Calculated properties

| Compound | Space group | Method | Result |
|---|---|---|---|
| VS | #1 | r2SCAN+rVV10 | unit cell volume (6 atoms) 95.52 Å³ |
| Mg2CdO3 | Immm | SevenNet-0 (machine-learned potential) | unit cell volume 132.9 Å³; number of formula units Z 2; volume per atom 11.08 Å³ |
| Sr2Ag3InAl4 | #115 | DFT (r2SCAN) | unit cell volume 225.7 Å³; number of atoms in the cell 10 |
| CaGa3 | #221 | DFT-PBEsol | unit cell volume 77.11 Å³; number of atoms in the cell 4; volume per atom 19.28 Å³ |
| ZrVN2 | #123 | CHGNet 0.3.0 (machine-learned potential) | unit cell volume (4 atoms) 43.04 Å³; volume per atom 10.76 Å³ |
| HfZr3Ni6 | #8 | hybrid DFT (HSE06) | unit cell volume 302.1 Å³; number of formula units Z 2 |
| IrGe | #62 | DFT (r2SCAN) | unit cell volume 125.0 Å³; number of atoms in the cell 8 |
| Ga2AlP2Sb | #44 | DFT-PBE | unit cell volume (12 atoms) 284.2 Å³; volume per atom 23.68 Å³ |
| MgZnSeTe | R3m | vdW-DF3-opt1 | unit cell volume (hexagonal axes) 329.4 Å³; number of formula units Z 3; volume per atom 27.45 Å³ |
| ScOF | #166 | r2SCAN+rVV10 | unit cell volume (hexagonal axes, 18 atoms) 193.0 Å³ |
| HfNb | #221 | PET-OMAD-S (machine-learned potential) | unit cell volume 38.42 Å³; number of atoms in the cell 2 |
| KAgC2 | #123 | PET-OMat-S (machine-learned potential) | unit cell volume 100.6 Å³; number of atoms in the cell 4 |
| MgCd3Se4 | P-43m | r2SCAN+rVV10 | unit cell volume 222.1 Å³; number of formula units Z 1; volume per atom 27.76 Å³ |
| SrCd2Sb2 | P-3m1 | r2SCANh | unit cell volume 153.5 Å³; number of formula units Z 1; volume per atom 30.69 Å³ |
| BaSnAs2 | #15 | DFT (r2SCAN) | unit cell volume 2049 Å³; number of atoms in the cell 64 |
| L12-ordered AgAu3 | - | r2SCAN+rVV10 | unit cell volume 68.38 Å³; number of atoms in the cell 4; volume per atom 17.09 Å³ |
| RbYO2 | #166 | DFT (r2SCAN) | unit cell volume (hexagonal axes) 205.0 Å³; number of atoms in the cell 12 |
| cubic PbTiO3 | #221 | DFT-PBE | unit cell volume 62.51 Å³; number of formula units Z 1 |
| PBr5 | #194 | optB86b-vdW | unit cell volume 376.1 Å³; number of formula units Z 2; volume per atom 31.34 Å³ |
| LaSe2 | #129 | DFT (r2SCAN) | unit cell volume 155.2 Å³; number of atoms in the cell 6 |
| Gd3AlCrS7 | #1 | DFT (r2SCAN) | unit cell volume 505.0 Å³; number of atoms in the cell 24; volume per atom 21.04 Å³ |
| LiAg2Si | #225 | DFT-PBEsol | unit cell volume (Z = 4) 235.1 Å³ |
| HoCrO4 | I41/a | r2SCAN+U | unit cell volume 276.7 Å³; number of formula units Z 4 |
| CsSnCl3 | Pnma | PET-OMAD-S+D3(BJ) (machine-learned potential) | unit cell volume 580.0 Å³; number of atoms in the cell 20 |